Calculated properties

DFT (r2SCAN) gives CrB-type PrGa an abs. cross section per particle volume (small sphere in water, 400–700 nm) of 16 μm²/μm³ and an abs. cross section per particle volume (small sphere in water, 700–1350 nm) of 7.2 μm²/μm³.
DFT (r2SCAN) predicts that cubic CmPt$_{2}$ (Fd-3m) has an abs. cross section per particle volume (small sphere in water, 400–700 nm) of 10 μm²/μm³ and an abs. cross section per particle volume (small sphere in water, 700–1350 nm) of 4.4 μm²/μm³.